DFT results

SnCd₂SiO₆ in R3, rhombohedral
functional: r²SCAN
unit-cell volume (hexagonal axes, 30 atoms): 348.5 Å³
volume per atom: 11.62 Å³

HfTe2 in P-3m1
functional: optB86b-vdW
unit-cell volume: 89.52 Å³
number of atoms in the cell: 3
volume per atom: 29.84 Å³

Pt₄MgLa in F-43m, cubic
functional: r²SCAN
unit-cell volume (Z = 4): 448.1 Å³

AgInPCl in P-6m2
functional: SCAN
unit-cell volume (Z = 1): 101.2 Å³
volume per atom: 25.31 Å³

Mo₄S₂Te₃Se₃ in Pm, monoclinic
functional: r²SCAN+rVV10
unit-cell volume: 260.8 Å³
number of atoms in the cell: 12

GeSe₂O₆ in P-3, trigonal
functional: r²SCAN+rVV10
unit-cell volume (Z = 1): 118.6 Å³

Co5Al6 in Immm
functional: HSE
unit-cell volume: 263.3 Å³
number of formula units Z: 2

V₃HfN₄ in Cmmm, orthorhombic
functional: SevenNet-0 (machine-learned potential)
unit-cell volume (Z = 2): 151.3 Å³

FeMg₄O₅ in C2/m, monoclinic
functional: r²SCAN+U
unit-cell volume: 380.0 Å³
number of formula units Z: 4

Ba₉TeSe₂ in C2/m, monoclinic
functional: r²SCAN
unit-cell volume: 1338 Å³
number of formula units Z: 2

CrCu₂SiSe₄ in Pmn2₁, orthorhombic
functional: r²SCAN
unit-cell volume (16 atoms): 344.8 Å³

Ba4CaGa2Bi in I4/mcm
functional: r²SCAN
unit-cell volume: 1275 Å³
number of formula units Z: 4
volume per atom: 39.85 Å³